Calculated properties

We ran PBEsol+SOC on Mg$_{3}$CdS$_{4}$ (P-4m2) and found that its unit cell volume is 184.6 Å³ and its number of formula units Z is 1.

We ran r²SCAN on TiVAg (I4/mmm) and found that its volume of the conventional unit cell is 200.6 Å³ and its number of atoms in the cell is 12.

When TaMo2N3 (R32) is calculated with PBEsol, the unit cell volume (hexagonal axes) is 182.7 Å³, the number of atoms in the cell is 18 and the volume per atom is 10.15 Å³.

When LiSn$_{3}$AsTe$_{5}$ (R3m) is calculated with HSE06, the unit cell volume (hexagonal axes) is 890.4 Å³ and the number of formula units Z is 3.

We ran PBEsol on Na$_{3}$ReO$_{4}$ (I-42m) and found that its unit cell volume is 227.4 Å³, its number of formula units Z is 2 and its volume per atom is 14.21 Å³.

We ran rev-vdW-DF2 on Sc2Ge2Te5 (P-3m1) and found that its conventional cell volume is 256.7 Å³, its number of formula units Z is 1 and its volume per atom is 28.53 Å³.

When SrCaSn$_{2}$O$_{6}$ (P4/mmm) is calculated with MACE-MPA-0 (machine-learned potential), the unit-cell volume is 136.7 Å³, the number of formula units Z is 1 and the volume per atom is 13.67 Å³.

When BeCaTe$_{2}$ (I-42d) is calculated with PBEsol (remark: doubtful: it relaxed to a cell whose proportions differ from the given one's by over 8%), the unit cell volume (16 atoms) is 435.2 Å³ and the volume per atom is 27.20 Å³.

We ran r²SCAN on CoZnAs (P4/nmm) and found that its unit cell volume (Z = 2) is 84.66 Å³ and its volume per atom is 14.11 Å³.

We ran r²SCAN on Rb$_{2}$PdBr$_{4}$Cl$_{2}$ (I4/mmm) and found that its cell volume V is 550.0 Å³ and its number of formula units Z is 2.

We ran AM05 on KSeAsS (Cc) and found that its unit cell volume (Z = 4) is 533.3 Å³.

When LuAl$_{3}$O$_{6}$ (R3) is calculated with mBEEF, the unit cell volume (hexagonal axes, 30 atoms) is 285.1 Å³.